ZnMo2O7 in P21, monoclinic, molybdenum-site niobium, on the 2a site, fractional coordinates 0.39, 0.62, 0.34 by r²SCAN with HSE06 band edges (remark: further charges may be stable) => ZPL (e⁻ capture at q = 0) 3.09 eV, structural relaxation energy after a defect of charge 0 captures an electron 1.39 eV, avg. phonon energy (e⁻ capture at q = 0) 52 meV, lower limit of the Huang-Rhys parameter for electron capture at q = 0 26.8, classical electron capture barrier for charge state 0 0.52 eV, photoluminescence peak energy for radiative recombination of a conduction-band electron with the defect in charge state 0 1.70 eV
SrCuScSe2S in Cmcm, orthorhombic, sulfur vacancy defect by r²SCAN with HSE06 band edges (remark: further charges may be stable) => zero-phonon energy for hole capture at a centre of charge +1 0.81 eV, d_FC (hole capture, initial charge state +1) 0.41 eV, mean phonon energy ħω for hole capture at q = +1 20 meV, lower-bound Huang-Rhys factor for capture of a hole by the defect with charge +1 20.8, classical hole capture barrier (q = +1) 0.10 eV, free-to-bound emission peak (radiative hole capture, initial q = +1) 0.40 eV
Rb2Mg5As4 in Cmcm, V on Mg's site, site 8f at 0 0.36 0.61 by r²SCAN+rVV10 with HSE06 band edges => ZPL (e⁻ capture at q = +1) 1.34 eV, structural relaxation energy after a defect of charge +1 captures an electron 0.27 eV, avg. phonon energy (e⁻ capture at q = +1) 29 meV, lower limit of the Huang-Rhys parameter for electron capture at q = +1 9.4, classical electron capture barrier for charge state +1 1.07 eV, photoluminescence peak energy for radiative recombination of a conduction-band electron with the defect in charge state +1 1.07 eV
wurtzite aluminium nitride in P63mc, hexagonal, titanium interstitial defect by r²SCAN with HSE06 band edges => ZPL (e⁻ capture at q = +3) 3.26 eV, structural relaxation energy after a defect of charge +3 captures an electron 0.75 eV, photoluminescence peak energy for radiative recombination of a conduction-band electron with the defect in charge state +3 2.50 eV, PL band width W(300 K) for electron capture by the +3 state 0.63 eV